1. claudetite II (arsenic trioxide) (P2_1/c): r2SCAN+rVV10 average second-order on-site IFC of As atoms 377 N/m, average second-order on-site IFC of O atoms 234 N/m
2. monoclinic Sm2MnTiO6 (P2_1/c): r2SCAN+U average second-order on-site IFC of Sm atoms 213 N/m, average second-order on-site IFC of Mn atoms 156 N/m, average second-order on-site IFC of Ti atoms 332 N/m, average second-order on-site IFC of O atoms 170 N/m